{"compound": "BeSiO3", "space_group": "Aem2", "method": "r²SCAN", "magnetic moment [μB/atom]": 0.00}
{"compound": "Ti3B4C", "space_group": "R-3m", "method": "GGA-PBE", "magnetic moment [μB/atom]": 0.00}
{"compound": "antiperovskite Ni3InC", "method": "r²SCAN", "magnetic moment [μB/atom]": 0.00}
{"compound": "rhombohedral Co1 Ga1 Se8 V3", "space_group": "R3m, no. 160", "method": "r²SCAN", "magnetic moment [μB/atom]": 0.38}
{"compound": "monoclinic Cl1 La2 Te3", "space_group": "P2_1/c, no. 14", "method": "r²SCAN", "magnetic moment [μB/atom]": 0.00}
{"compound": "triclinic SmBO3", "method": "GGA-PBE", "remark": "4f moments left out", "magnetic moment [μB/atom]": 0.00}
{"compound": "tetragonal Li1 Ni1 Sb1", "space_group": "P4/nmm, no. 129", "method": "r²SCAN", "magnetic moment [μB/atom]": 0.00}
{"compound": "cubic LaFeO3", "system": "at p = 6 GPa", "experimental value": "LaFeO3 (orthorhombic perovskite, Pnma) at ambient pressure: saturation moment per atom = 0.0088 μB (single crystal, in a saturating field, weak ferromagnetic moment of canted antiferromagnet)", "method": "HSE", "remark": "doubtful", "magnetic moment [μB/atom]": 1.00}